Calculated properties

r2SCAN with HSE06 band edges predicts that a chlorine atom occupying an oxygen lattice site in KNa<sub>2</sub>P<sub>3</sub>O<sub>9</sub> in P-1, #2 (most favourable growth environment for this defect, position 2i, (x, y, z) = (0.39, 0.11, 0.23)) has a formation energy for E<sub>F</sub> in the middle of the band gap of 1.66 eV.

r2SCAN with HSE06 band edges predicts that interstitial O in BaSrO2 in R-3m (in the growth that favours it most) has a formation energy for E<sub>F</sub> in the middle of the band gap of 1.16 eV.

r2SCAN+rVV10 with HSE06 band edges gives Sn vacancy in CaCdSn2Se4 in P2/m (site 1f at 0 0.5 0.5, in the growth that favours it most) (remark: Its formation energy is below zero at every Fermi level, so either the crystal takes up this defect in bulk, or a competing phase that would limit it isn't listed) a formation energy for E<sub>F</sub> in the middle of the band gap of -0.51 eV.

r2SCAN+rVV10 with HSE06 band edges gives a vacancy on the germanium sublattice in ZrGeTe<sub>4</sub> in Cmc2<sub>1</sub>, #36 (growth conditions giving the lowest defect formation energy) a formation energy for E<sub>F</sub> in the middle of the band gap of 1.19 eV.

r2SCAN+rVV10 with HSE06 band edges predicts that a tin atom occupying an indium lattice site in cubic InP in F-43m, #216 (growth conditions giving the lowest defect formation energy) (remark: further charges may be stable) has a formation energy for E<sub>F</sub> in the middle of the band gap of -0.06 eV.

r2SCAN with HSE06 band edges predicts that a zirconium atom occupying a scandium lattice site in monoclinic wolframite ScNbO<sub>4</sub> (growth conditions giving the lowest defect formation energy) (remark: further charges may be stable) has a formation energy for E<sub>F</sub> in the middle of the band gap of -1.36 eV.

r2SCAN+rVV10 with HSE06 band edges gives a silicon atom occupying a gallium lattice site in Ag<sub>2</sub>Ga<sub>2</sub>Te<sub>3</sub>Se in C2, #5 (growth conditions giving the lowest defect formation energy) (remark: further charges may be stable) a formation energy for E<sub>F</sub> in the middle of the band gap of 0.79 eV.

r2SCAN with HSE06 band edges gives zinc on the sulfur site in 10H-ZnS (Wyckoff position 2a at (0, 0, 0.28), chemical potentials most favourable to the defect) a formation energy for E<sub>F</sub> in the middle of the band gap of 2.72 eV.

r2SCAN+rVV10 with HSE06 band edges predicts that Se on Mo's site in 3R-MoSeS in R3m (in the growth that favours it most) has a formation energy for E<sub>F</sub> in the middle of the band gap of 3.34 eV.

r2SCAN+rVV10 with HSE06 band edges predicts that a nitrogen atom occupying a selenium lattice site in Ga<sub>4</sub>SnSb<sub>2</sub>Se in I-42m, #121 (growth conditions giving the lowest defect formation energy) has a formation energy for E<sub>F</sub> in the middle of the band gap of 1.72 eV.

r2SCAN+rVV10 with HSE06 band edges gives a nitrogen atom occupying a tellurium lattice site in AgZnGaTe<sub>3</sub> in Cm, #8 (Wyckoff position 2a at (0.83, 0, 0.08), chemical potentials most favourable to the defect) a formation energy for E<sub>F</sub> in the middle of the band gap of 2.25 eV.

r2SCAN with HSE06 band edges predicts that a phosphorus atom occupying a silicon lattice site in zircon-type CeSiO<sub>4</sub> (growth conditions giving the lowest defect formation energy) (remark: further charges may be stable; Its formation energy is below zero at every Fermi level, so either the crystal takes up this defect in bulk, or a competing phase that would limit it isn't listed) has a formation energy for E<sub>F</sub> in the middle of the band gap of -1.18 eV.

r2SCAN+rVV10 with HSE06 band edges predicts that a vacancy on the carbon sublattice in C<sub>7</sub>H<sub>10</sub>N<sub>2</sub> in P2<sub>1</sub>/c, #14 (4e (0.24, 0.66, 0.52), μ<sub>i</sub> from equilibrium with the host's decomposition phases) (remark: further charges may be stable; From another starting structure this defect rearranged the whole cell, so a lower form exists, its energies are upper limits, and its levels may be wrong) has a formation energy for E<sub>F</sub> in the middle of the band gap of 0.70 eV.

r2SCAN with HSE06 band edges predicts that a thulium atom occupying a gallium lattice site in α-Ga<sub>2</sub>O<sub>3</sub> (growth conditions giving the lowest defect formation energy) has a formation energy for E<sub>F</sub> in the middle of the band gap of 1.58 eV.

r2SCAN with HSE06 band edges predicts that interstitial H in AgPbAsS3 in P21/c (in the growth that favours it most) has a formation energy for E<sub>F</sub> in the middle of the band gap of 1.21 eV.

r2SCAN with HSE06 band edges gives As vacancy in Sr2Zn2As3 in C2/m (site 4i at 0.43 0 0.38, in the growth that favours it most) a formation energy for E<sub>F</sub> in the middle of the band gap of 1.25 eV.

r2SCAN with HSE06 band edges gives a boron atom occupying a silicon lattice site in BaRh<sub>2</sub>Si<sub>9</sub> in C2/c, #15 (lattice site 4e (0, 0.75, 0.25), growth environment where the defect forms most readily) a formation energy for E<sub>F</sub> in the middle of the band gap of 0.86 eV.

r2SCAN with HSE06 band edges predicts that oxygen on the fluorine site in Ba<sub>2</sub>Y(CO<sub>3</sub>)<sub>2</sub>F<sub>3</sub> in Pbcn, #60 (Wyckoff position 8d at (0.09, 0.15, 0.58), chemical potential limit that minimizes the defect formation energy) has a formation energy for E<sub>F</sub> in the middle of the band gap of 0.26 eV.

r2SCAN+rVV10 with HSE06 band edges gives the bromine self-interstitial in Cs<sub>2</sub>RbGe<sub>2</sub>Br<sub>7</sub> in C2/m, #12 (assuming phase equilibrium with the bulk decomposition products) (remark: further charges may be stable) a formation energy for E<sub>F</sub> in the middle of the band gap of 0.02 eV.

r2SCAN with HSE06 band edges predicts that an aluminum atom occupying a zinc lattice site in Zn<sub>2</sub>SiO<sub>4</sub>-III in Pnma, #62 (growth conditions giving the lowest defect formation energy) (remark: further charges may be stable) has a formation energy for E<sub>F</sub> in the middle of the band gap of -0.43 eV.

r2SCAN+rVV10 with HSE06 band edges predicts that the antimony self-interstitial in Ga<sub>4</sub>AlSb<sub>5</sub> in R3m, #160 (growth conditions giving the lowest defect formation energy) has a formation energy for E<sub>F</sub> in the middle of the band gap of 3.16 eV.

r2SCAN with HSE06 band edges gives a silicon atom occupying a gallium lattice site in Ca<sub>2</sub>BiGaO<sub>6</sub> in P2<sub>1</sub>/c, #14 (assuming phase equilibrium with the bulk decomposition products) (remark: further charges may be stable) a formation energy for E<sub>F</sub> in the middle of the band gap of 1.16 eV.

r2SCAN+rVV10 with HSE06 band edges predicts that a nitrogen atom occupying an oxygen lattice site in RuC<sub>4</sub>O<sub>4</sub> in Ibam, #72 (Wyckoff site 8j, x = 0.09, y = 0.4, z = 0, optimal growth conditions for forming the defect) (remark: further charges may be stable) has a formation energy for E<sub>F</sub> in the middle of the band gap of 1.20 eV.

r2SCAN with HSE06 band edges predicts that a hydrogen interstitial in CaB<sub>4</sub>S<sub>7</sub> in Pmn2<sub>1</sub>, #31 (growth conditions giving the lowest defect formation energy) has a formation energy for E<sub>F</sub> in the middle of the band gap of 1.67 eV.